Calculated properties

Compound  Symmetry  System  Method  N(E) within ~0.4 eV of EF [states/eV per atom]  Strain energy per atom [meV per atom]  Average in-plane normal stress (+ tensile, − compressive) [GPa]
tetragonal Au1 Ni1 Pd1 Zn3  I4/mmm  +1.5% biaxial strain in the (110) plane  HSE06  0.232  4.381  3.421